DFT results

With r2SCAN+rVV10, we obtain for Fd-3m C(111) on R-3m Sb2Te3(0001) a closest atomic contact across the interface of 2.46 angstrom. With r2SCAN+rVV10, we obtain for tetragonal InGaP2(112) [zincblende (110)] covered by sulvanite-type Cu3VSe4(110) a closest atomic contact across the interface of 2.19 angstrom. Calculations on rhombohedral MoS2(0001) covered by hexagonal Pd2Si(0001) with r2SCAN+rVV10 yield a closest atomic contact across the interface of 2.37 angstrom and an interface dipole potential step ΔV of -0.12 eV. Calculations on spinel ZnRh2O4(111) covered by Td-WTe2(001) with r2SCAN+rVV10 yield a closest atomic contact across the interface of 2.58 angstrom and an interface dipole potential step ΔV of 0.289 eV. With r2SCAN+rVV10, we obtain for P6/mmm YSi2(10-10) on P-62m TaN(11-20) a closest atomic contact across the interface of 1.79 angstrom. With r2SCAN+rVV10, we obtain for cubic BaZrO3(100) covered by antiperovskite Ti3InN(100) a closest atomic contact across the interface of 2.07 angstrom and an interface dipole potential step ΔV of 1.14 eV. Calculations on tetragonal InGaP2(001) [zincblende (100)] covered by cubic CdS(100), coincidence cell 4 with r2SCAN+rVV10 yield a minimum atom–atom separation across the interface of 2.49 angstrom. With r2SCAN+rVV10, we obtain for cubic CaS(100) covered by oP10-CrB4(101) a closest atomic contact across the interface of 2.80 angstrom and an interface dipole potential step ΔV of 1.84 eV.